| compound | space group | functional | remark | result |
|---|---|---|---|---|
| Be13Gd | Fm-3c, no. 226 | r2SCAN+rVV10 | - | volume of the conventional unit cell 1063 Å³; number of atoms in the cell 112; volume per atom 9.490 Å³ |
| GaLa3C | Pm-3m, no. 221 | PET-OMat-S (machine-learned potential) | - | volume of the conventional unit cell 138.6 Å³; number of atoms in the cell 5 |
| Ti2Tl2C | P-3m1 | r²SCAN | - | volume of the conventional unit cell 87.00 Å³; number of atoms in the cell 5 |
| IrKS2 | R3m, no. 160 | LDA | - | volume of the conventional unit cell (hexagonal axes) 228.5 Å³; number of formula units Z 3 |
| Cu3C | P6322, no. 182 | SG4 | - | volume of the conventional unit cell 85.88 Å³; number of formula units Z 2 |
| Ta3Li2N5 | C2/m, no. 12 | r²SCAN | - | volume of the conventional unit cell 396.8 Å³; number of atoms in the cell 40 |
| AlGaSb2 | P3m1, no. 156 | PET-MAD-S 1.6 (machine-learned potential) | - | volume of the conventional unit cell 116.9 Å³; number of formula units Z 1 |
| ZrSi3S8 | C2/m, no. 12 | r2SCAN+D3(BJ) | - | volume of the conventional unit cell 465.6 Å³; number of atoms in the cell 24 |
| AsTe2 | C2/m, no. 12 | HSE06+D3 | - | volume of the conventional unit cell (Z = 8) 736.1 Å³; volume per atom 30.67 Å³ |
| SnNi2Sr2Si3 | Cm, no. 8 | MACE-MPA-0 (machine-learned potential) | - | volume of the conventional unit cell (32 atoms) 643.4 Å³ |
| SrCuGaN | P4/nmm | r²SCAN | - | volume of the conventional unit cell (8 atoms) 137.2 Å³ |
| ReAuO4 | I41/a, no. 88 | PBEsol+U | - | volume of the conventional unit cell 320.3 Å³; number of formula units Z 4; volume per atom 13.35 Å³ |
| alpha-SnO | P4/nmm | PBEsol+D3(BJ) | - | volume of the conventional unit cell (4 atoms) 64.19 Å³ |
| TiZrV2N4 | Cmmm, no. 65 | PET-MAD-S 1.6 (machine-learned potential) | not the ground state | volume of the conventional unit cell (16 atoms) 156.7 Å³ |
| spinel MgSc2Se4 | Fd-3m | PBE | - | volume of the conventional unit cell 1417 Å³; number of atoms in the cell 56 |
| MnUBa2O6 | Fm-3m, no. 225 | SOGGA11 | - | volume of the conventional unit cell (40 atoms) 627.2 Å³ |